Simulation summary

compound & space group & method & result \\
\hline
CaCuGa$_2$ & Cmcm & r2SCAN & mean Bader charge (Ca) 1.36 e; mean Bader charge (Cu) -0.63 e; mean Bader charge (Ga) -0.37 e \\
C$_{14}$H$_{14}$N$_4$S$_2$ & P2$_1$/c & r2SCAN+rVV10 & mean Bader charge (C) 0.23 e; mean Bader charge (H) 0.14 e; mean Bader charge (N) -1.31 e; mean Bader charge (S) 0.02 e \\
FeAlF$_6$ & R$\bar{3}$ & r2SCAN+U & mean Bader charge (Fe) 2.21 e; mean Bader charge (Al) 2.65 e; mean Bader charge (F) -0.81 e \\
SrPd$_8$Ga$_4$ & I4/mmm & r2SCAN & mean Bader charge (Sr) 1.39 e; mean Bader charge (Pd) -0.40 e; mean Bader charge (Ga) 0.46 e \\
K$_2$Pt & Fm$\bar{3}$m & r2SCAN & mean Bader charge (K) 0.73 e; mean Bader charge (Pt) -1.47 e \\
CaFeB4 & Cmmm & r2SCAN & mean Bader charge (Ca) 1.36 e; mean Bader charge (Fe) 0.52 e; mean Bader charge (B) -0.47 e \\
ThAg2BaBr8 & No. 2 & r2SCAN+rVV10 & mean Bader charge (Ag) 0.48 e; mean Bader charge (Ba) 1.59 e; mean Bader charge (Th) 2.45 e; mean Bader charge (Br) -0.63 e \\
ZrIrPdGa & I-4m2 & r2SCAN & mean Bader charge (Zr) 1.72 e; mean Bader charge (Ir) -1.34 e; mean Bader charge (Pd) -0.64 e; mean Bader charge (Ga) 0.26 e \\
Mg$_3$CrN$_3$ & P6$_3$/mmc & r2SCAN & mean Bader charge (Mg) 1.68 e; mean Bader charge (Cr) 0.82 e; mean Bader charge (N) -1.95 e \\
CsSb$_2$ & C2/m & r2SCAN+rVV10 & mean Bader charge (Cs) 0.73 e; mean Bader charge (Sb) -0.36 e \\
HfTa$_2$Nb$_2$ & R$\bar{3}$m & r2SCAN & mean Bader charge (Hf) 0.89 e; mean Bader charge (Ta) -0.30 e; mean Bader charge (Nb) -0.14 e \\
LaRuZnGa$_2$ & P4/mmm & r2SCAN & mean Bader charge (La) 1.43 e; mean Bader charge (Ru) -1.07 e; mean Bader charge (Zn) -0.10 e; mean Bader charge (Ga) -0.13 e \\